First-principles data

formula  space group  functional  remark  result
Ge3Pb5O8  Imm2, no. 44  PBEsol  -  unit cell volume (32 atoms) 568.1 Å³
HfTiMo2Si4  Pmm2, no. 25  SevenNet-0 (machine-learned potential)  doubtful: it relaxed to a cell whose proportions differ from the given one's by over 8%  cell volume V 130.3 Å³; number of atoms in the cell 8
K4ZnBeO4  I222  r2SCAN  -  conventional cell volume (Z = 2) 305.6 Å³
NaLiS3  P-1, no. 2  r2SCAN  -  unit cell volume (Z = 2) 214.6 Å³
ilmenite cadmium metastannate  -  PBEsol  -  unit cell volume (hexagonal axes, 30 atoms) 389.3 Å³; volume per atom 12.98 Å³
carbon (C)  R-3m, no. 166  LDA  -  volume of the conventional unit cell (hexagonal axes) 104.9 Å³; number of atoms in the cell 12
MgZn3Hg2S2Se4  Cm  PBEsol  -  volume of the conventional unit cell 572.7 Å³; number of atoms in the cell 24
Na5InBr6  C2/m, no. 12  r2SCAN+rVV10  -  unit cell volume (Z = 2) 660.2 Å³; volume per atom 27.51 Å³
La2AsSe  P4/mmm, no. 123  r2SCAN  -  volume of the unit cell (4 atoms) 116.2 Å³
Mg2La2CuAgP4  Cm, no. 8  PBEsol  -  cell volume 413.2 Å³; number of atoms in the cell 20; volume per atom 20.66 Å³
In2GaP2As  Imm2  PET-MAD-S 1.6+D3(BJ) (machine-learned potential)  -  unit cell volume (12 atoms) 292.1 Å³
Ti2CuAl3  R-3m, no. 166  PET-OMat-S (machine-learned potential)  -  unit-cell volume (hexagonal axes, 18 atoms) 276.4 Å³
Na12Co4O(CO3)8Cl3  P-1, no. 2  r2SCAN+U  -  volume of the unit cell (Z = 1) 673.4 Å³
K4H3Cl  Pm-3m, no. 221  PBEsol  -  unit cell volume 202.1 Å³; number of atoms in the cell 8; volume per atom 25.26 Å³
Cu4ZrO4  R-3m, no. 166  r2SCAN  -  unit-cell volume (hexagonal axes) 316.2 Å³; number of formula units Z 3
ScCu24Al7  Fm-3m, no. 225  r2SCAN  -  conventional cell volume (Z = 4) 1576 Å³; volume per atom 12.31 Å³